We ran r2SCAN on Hf3MoN6 in R3 and found that its formation energy per atom is -1.3 eV per atom.
We ran r2SCAN+rVV10 on a random alloy of In0.369Al0.631P in F-43m and found that its formation energy per atom is -0.6 eV per atom.
We ran r2SCAN on RhIn3 in P4_2/mnm and found that its formation energy per atom is -0.4 eV per atom.
When FeB (orthorhombic, Pnma) is measured, the formation enthalpy is -72.8 kJ/mol (298 K). We ran r2SCAN on FeB in I4_1/amd and found that its formation energy per atom is -0.3 eV per atom.
When Sr3Rh4As4 in Pmmm is calculated with r2SCAN, the formation energy per atom is -0.9 eV per atom.
We ran r2SCAN on CeNiTl in P-62m and found that its formation energy per atom is -0.3 eV per atom.
We ran HSE06 on Ba2ScO3F in P4/nmm and found that its formation energy per atom is -3.4 eV per atom.
When Ba3In2Bi2Sb2 in Cm is calculated with PBEsol, the formation energy per atom is -0.7 eV per atom.
We ran r2SCAN on La4N2Se2S in C2/m and found that its formation energy per atom is -2.1 eV per atom.
When Mg2HfO4 in C2/m is calculated with SevenNet-0 (machine-learned potential), the formation energy per atom is -3.0 eV per atom.
When delafossite-type CuTaN2 is calculated with r2SCAN, the formation energy per atom is -0.7 eV per atom.
When MgAu2SiTe4 in I-42m is calculated with r2SCAN+rVV10, the formation energy per atom is -0.2 eV per atom.